Simulation summary

WTa2Si2C5 (space group R3m) | GGA-PBEsol | cell volume (hexagonal axes): 366.0 Å³ | number of formula units Z: 3
MgVAsO6 (space group Cm) | r2SCAN meta-GGA | volume of the conventional unit cell (Z = 2): 218.9 Å³ | volume per atom: 12.16 Å³
C18H16BNO4 (space group Cc) | r²SCAN+rVV10 | cell volume (Z = 4): 1485 Å³
IrPdNi2Ge4 (space group Pm) | DFT-LDA | unit-cell volume (8 atoms): 113.0 Å³ | volume per atom: 14.13 Å³
Be2Si2P3Sb (space group C2) | DFT-LDA | volume of the unit cell (16 atoms): 286.0 Å³
Ba3Sc2TeO9 (space group P63mc) | r2SCAN meta-GGA | unit cell volume: 438.6 Å³ | number of formula units Z: 2
Sr2HfTiO6 (space group P4/mmm) | RPBE | volume of the conventional unit cell: 135.1 Å³ | number of formula units Z: 1 | volume per atom: 13.51 Å³
Si15C16P (space group Pm) | r²SCANh | unit cell volume (32 atoms): 327.0 Å³
SrBiO3 (space group C2/m) | r2SCAN meta-GGA | cell volume: 312.2 Å³ | number of atoms in the cell: 20
SnPb3CGe3 (space group P3m1) | HSE06 hybrid DFT | volume of the conventional unit cell (Z = 1): 218.7 Å³
In2Al2As3Bi (space group R3m) | SevenNet-0 (machine-learned potential) | unit cell volume (hexagonal axes, 24 atoms): 680.5 Å³ | volume per atom: 28.35 Å³
hexagonal close-packed Sr | PET-MAD-S 1.6 (machine-learned potential) | cell volume V: 114.3 Å³ | number of atoms in the cell: 2
Ba3SbClBr2 (space group P4/mmm) | TM | volume of the conventional unit cell (7 atoms): 298.1 Å³
Nb | MACE-MPA-0 (machine-learned potential) | unit cell volume: 36.49 Å³ | number of atoms in the cell: 2 | volume per atom: 18.25 Å³
BiSbO3 (space group Pnma) | r²SCAN+D4 | unit cell volume: 346.2 Å³ | number of atoms in the cell: 20
Cs2PbO2 (space group P-1) | r²SCAN+rVV10 | cell volume V: 552.4 Å³ | number of atoms in the cell: 20
Cs4Au4Se2TeS (space group Imm2) | HISS | conventional cell volume (24 atoms): 916.7 Å³
Rh4GeAs3 (space group Pm) | r2SCAN meta-GGA | volume of the conventional unit cell (Z = 1): 123.5 Å³
Na2TiTeO6 (space group R3) | GGA-PBEsol | unit cell volume (hexagonal axes, Z = 3): 374.3 Å³ | volume per atom: 12.48 Å³
EuY2Sc2HfO8(O2)2 (space group Cm) | r2SCAN meta-GGA | cell volume (36 atoms): 429.5 Å³ | volume per atom: 11.93 Å³
HfZrC2 (space group R-3m) | GGA-PBEsol | volume of the unit cell (hexagonal axes): 149.6 Å³ | number of formula units Z: 3
MgLaCu2P2 (space group P-3m1) | HSE06 hybrid DFT | unit-cell volume (6 atoms): 105.2 Å³
Pb3Nb2TiO9 (space group P-3m1) | r2SCAN meta-GGA | unit-cell volume (15 atoms): 194.8 Å³
cubic perovskite RbPbBr3 | SevenNet-l3i5 (machine-learned potential) | unit cell volume (Z = 1): 214.3 Å³
GeO2 (space group Pna21) | DFT-LDA | unit cell volume: 175.2 Å³ | number of atoms in the cell: 12
Zr3N4 (space group Fd-3m) | MACE-MPA-0+D3(BJ) (machine-learned potential) | unit cell volume (Z = 8): 756.4 Å³
BaTl2In2 (space group I4/mmm) | r2SCAN meta-GGA | volume of the unit cell: 317.5 Å³ | number of formula units Z: 2
Sc2SnN (space group R-3m) | SevenNet-l3i5 (machine-learned potential) | volume of the unit cell (hexagonal axes): 208.4 Å³ | number of formula units Z: 3
AlB2-type NbB2 | GGA-PBE | unit cell volume (3 atoms): 27.72 Å³
Ta6BSi2 (space group P-62m) | r2SCAN meta-GGA | volume of the unit cell (Z = 1): 138.1 Å³
HfNb2Ru3 (space group P4/mmm) | BEEF-vdW | volume of the conventional unit cell (Z = 1): 98.49 Å³
InGaSeTe (space group P-3m1) | optB88-vdW | cell volume V (8 atoms): 252.3 Å³